Simulation summary

According to HSE06 hybrid DFT, SrGe2Se3 (Immm) has a unit-cell volume of 303.8 Å³ and a number of formula units Z of 2. At the HSE06 hybrid DFT level, MgLuZn (P-62m) shows a unit cell volume (9 atoms) of 198.1 Å³. At the r2SCAN meta-GGA level, α-NaFeO2 shows a unit cell volume (hexagonal axes, Z = 3) of 126.4 Å³. At the r2SCAN meta-GGA level, Mg3BN3 (P63/m) shows a unit cell volume of 140.5 Å³, a number of formula units Z of 2 and a volume per atom of 10.04 Å³. According to GGA-PBEsol, K4BeAsP (R3m) has a cell volume V (hexagonal axes) of 681.6 Å³ and a number of formula units Z of 3. At the PET-OMAD-S (machine-learned potential) level, SrYAuS3 (P21/m) shows a unit cell volume of 272.6 Å³ and a number of formula units Z of 2. According to PET-OMat-S (machine-learned potential), In6PAs3Sb2 (P-4m2) has a cell volume of 375.7 Å³ and a number of atoms in the cell of 12. At the OFR2 level, Ta2NbN3 (P-62c) shows a volume of the conventional unit cell (Z = 2) of 136.2 Å³. According to r2SCAN meta-GGA, VGaAl2 (I-4m2) has a unit-cell volume (8 atoms) of 114.2 Å³. At the HSE06 hybrid DFT level, åkermanite-type Sr2CoSi2O7 shows a cell volume V of 334.8 Å³ and a number of formula units Z of 2. At the r2SCAN meta-GGA level, BaNi2Ge2 (I4/mmm) shows a volume of the unit cell of 203.0 Å³, a number of formula units Z of 2 and a volume per atom of 20.30 Å³. According to MACE-MPA-0 (machine-learned potential), CsK3S2 (P-4m2) has a conventional cell volume of 228.2 Å³ and a number of formula units Z of 1.